Simulation summary

## ErOH in F-43m
MACE-MPA-0 (machine-learned potential) results
formation energy: -2.41 eV/atom